Simulation summary

Ag9Pd4Sc11 in Cmmm by r2SCAN => E_above_hull 33 meV/atom, cohesion energy 4.06 eV per atom, total DOS at the Fermi energy 0.70 per eV per atom, γ_band 39.4 mJ/(mol K²), crystallographic density Dx 6.80 g cm⁻³
InPt2Rh in I-4m2 by r2SCAN => E_above_hull 78 meV/atom, cohesion energy 5.11 eV per atom, total DOS at the Fermi energy 1.00 per eV per atom, γ_band 9.48 mJ/(mol K²), crystallographic density Dx 15.84 g cm⁻³, formation energy with SOC -0.296 eV per atom
TiRhIrGa in I-4m2 by r2SCAN => E_above_hull 0.0 meV/atom, cohesion energy 5.95 eV per atom, total DOS at the Fermi energy 0.25 per eV per atom, γ_band 2.36 mJ/(mol K²), crystallographic density Dx 12.09 g cm⁻³, formation energy with SOC -0.912 eV per atom
Hf2Co2Al in Cmmm by r2SCAN => E_above_hull 153 meV/atom, cohesion energy 5.48 eV per atom, total DOS at the Fermi energy 0.49 per eV per atom, γ_band 5.80 mJ/(mol K²), crystallographic density Dx 10.3 g cm⁻³, formation energy with SOC -0.337 eV per atom
LaAu4Cd2 in I4/mmm by r2SCAN => E_above_hull 0.0 meV/atom, cohesion energy 3.42 eV per atom, total DOS at the Fermi energy 0.41 per eV per atom, γ_band 6.79 mJ/(mol K²), crystallographic density Dx 13.13 g cm⁻³, formation energy with SOC -0.598 eV per atom
La3SnO in Cmmm by r2SCAN+rVV10 => E_above_hull 58 meV/atom, cohesion energy 5.47 eV per atom, total DOS at the Fermi energy 0.71 per eV per atom, γ_band 8.40 mJ/(mol K²), crystallographic density Dx 7.04 g cm⁻³, formation energy with SOC -1.666 eV per atom
Co3Ni3Si2 in R3m by r2SCAN => E_above_hull 97 meV/atom, cohesion energy 4.95 eV per atom, total DOS at the Fermi energy 0.87 per eV per atom, γ_band 16.32 mJ/(mol K²), crystallographic density Dx 7.98 g cm⁻³
Zr2AuO in Cmcm by r2SCAN => E_above_hull 115 meV/atom, cohesion energy 6.05 eV per atom, total DOS at the Fermi energy 0.53 per eV per atom, γ_band 4.96 mJ/(mol K²), crystallographic density Dx 10.27 g cm⁻³, formation energy with SOC -1.660 eV per atom
EuZrS3 in Pnma by r2SCAN => E_above_hull 0.0 meV/atom, cohesion energy 5.44 eV per atom, total DOS at the Fermi energy 0.45 per eV per atom, γ_band 5.25 mJ/(mol K²), crystallographic density Dx 5.09 g cm⁻³
AlBiTi6 in Amm2 by r2SCAN => E_above_hull 33 meV/atom, cohesion energy 4.46 eV per atom, total DOS at the Fermi energy 0.72 per eV per atom, γ_band 13.60 mJ/(mol K²), crystallographic density Dx 6.11 g cm⁻³, formation energy with SOC -0.193 eV per atom
InSe5Sn4 in Immm by r2SCAN+rVV10 => E_above_hull 64 meV/atom, cohesion energy 3.45 eV per atom, total DOS at the Fermi energy 0.17 per eV per atom, γ_band 4.0 mJ/(mol K²), crystallographic density Dx 6.18 g cm⁻³, formation energy with SOC -0.440 eV per atom
C2GaNb4S in P-6m2 by r2SCAN => E_above_hull 16 meV/atom, cohesion energy 6.61 eV per atom, total DOS at the Fermi energy 0.33 per eV per atom, γ_band 6.24 mJ/(mol K²), crystallographic density Dx 7.31 g cm⁻³
Mg2Ni2PdSc5 in P4/mbm by r2SCAN => E_above_hull 4 meV/atom, cohesion energy 4.10 eV per atom, total DOS at the Fermi energy 0.64 per eV per atom, γ_band 15.0 mJ/(mol K²), crystallographic density Dx 4.20 g cm⁻³
AsLaNiRhSn in P4/nmm by r2SCAN => E_above_hull 76 meV/atom, cohesion energy 4.89 eV per atom, total DOS at the Fermi energy 0.74 per eV per atom, γ_band 8.70 mJ/(mol K²), crystallographic density Dx 8.43 g cm⁻³, formation energy with SOC -0.854 eV per atom
CaYPd in C2/m by r2SCAN => E_above_hull 83 meV/atom, cohesion energy 3.97 eV per atom, total DOS at the Fermi energy 0.82 per eV per atom, γ_band 5.76 mJ/(mol K²), crystallographic density Dx 4.39 g cm⁻³
AlGa6La in P4/mmm by r2SCAN => E_above_hull 22 meV/atom, cohesion energy 3.41 eV per atom, total DOS at the Fermi energy 0.35 per eV per atom, γ_band 6.56 mJ/(mol K²), crystallographic density Dx 6.07 g cm⁻³
C2Ga2Ta3Ti in P3m1 by r2SCAN => E_above_hull 10 meV/atom, cohesion energy 6.86 eV per atom, total DOS at the Fermi energy 0.36 per eV per atom, γ_band 6.88 mJ/(mol K²), crystallographic density Dx 11.18 g cm⁻³, formation energy with SOC -0.674 eV per atom
ordered Ba0.25Ca0.75Au in P4/mmm by r2SCAN => E_above_hull 72 meV/atom, cohesion energy 3.51 eV per atom, total DOS at the Fermi energy 0.65 per eV per atom, γ_band 3.06 mJ/(mol K²), crystallographic density Dx 8.45 g cm⁻³, formation energy with SOC -0.758 eV per atom
Ho5Ir4Si10 in P4/mbm by r2SCAN (remark: 4f levels left out) => E_above_hull 20 meV/atom, total DOS at the Fermi energy 0.35 per eV per atom, γ_band 15.6 mJ/(mol K²), crystallographic density Dx 9.30 g cm⁻³, formation energy with SOC -0.950 eV per atom
O6ScSr2Te in R-3 by r2SCAN => E_above_hull 115 meV/atom, cohesion energy 5.35 eV per atom, total DOS at the Fermi energy 0.30 per eV per atom, γ_band 7.1 mJ/(mol K²), crystallographic density Dx 5.44 g cm⁻³, formation energy with SOC -2.650 eV per atom
Ni12Si6Sr in R-3m by r2SCAN => E_above_hull 86 meV/atom, cohesion energy 4.96 eV per atom, total DOS at the Fermi energy 0.52 per eV per atom, γ_band 23.6 mJ/(mol K²), crystallographic density Dx 6.56 g cm⁻³
Ca3Ir2Zn3 in Pnma by r2SCAN => E_above_hull 31 meV/atom, cohesion energy 3.56 eV per atom, total DOS at the Fermi energy 0.42 per eV per atom, γ_band 7.84 mJ/(mol K²), crystallographic density Dx 6.86 g cm⁻³, formation energy with SOC -0.426 eV per atom
Ga3La3Pt8 in C2/m by r2SCAN => E_above_hull 0.0 meV/atom, cohesion energy 5.76 eV per atom, total DOS at the Fermi energy 0.32 per eV per atom, γ_band 10.5 mJ/(mol K²), crystallographic density Dx 13.26 g cm⁻³, formation energy with SOC -1.027 eV per atom
Ag3Ca4 in R-3m by r2SCAN => E_above_hull 64 meV/atom, cohesion energy 2.63 eV per atom, total DOS at the Fermi energy 0.91 per eV per atom, γ_band 14.98 mJ/(mol K²), crystallographic density Dx 4.05 g cm⁻³